First-principles data

r2SCAN+rVV10 gives TaC (100) with a MgF2 (110) overlayer (remark: this method missed its lab check) an electronic permittivity of the film along the normal of 1.96.

r2SCAN+rVV10 predicts that P-3m1 Ca(OH)2(0001) on Fm-3m Ni(111) (remark: this method missed its lab check) has an electronic permittivity of the film along the normal of 2.49.